First-principles data

Q: What does strained cells' levels (r²SCAN, without spin-orbit coupling) give for ordered AlSb$_{0.5}$P$_{0.5}$ (I-42d)?
A: The deformation potential constant for holes is 1.9 eV.

Task: estimate the strained cells' levels (r²SCAN, without spin-orbit coupling) result for In$_4$HgP$_4$S (R3m).
Answer: deformation potential constant for holes 2.1 eV